Calculated properties

Task: estimate the r2SCAN result for Al$_{3}$CuNiCoZr$_{3}$ (space group P$\bar{6}$).
Answer: B$_{0}$ 139 GPa

Task: estimate the HSE06 result for Ca2Si3O8 (space group C2/m) (-1% biaxial strain in the (001) plane).
Answer: computed bandgap energy 6.4 eV

Q: What does r²SCAN+rVV10 give for Rb3BiPu3S8 (space group R-3m)?
A: The Fermi-level density of states g(E$_{F}$) in the presence of SOC is 0.75 per eV per atom.

Task: estimate the TM result for ZnInF$_{6}$ (zinc indium fluoride) (space group R$\bar{3}$) (applied [0001]–[1$\bar{1}$00] shear of +5.4%).
Answer: DOS within ~0.2 eV of E$_{F}$ 0.925 states/eV per atom